At the BEEF-vdW level, CuHgCo$_2$S$_4$ in P2/m, #10 (remark: doubtful: it includes the strain energy of another functional's geometry) shows a formation energy referenced to the R-3m phases of HgCoS$_2$ and CuCoS$_2$ of 33.21 meV/atom.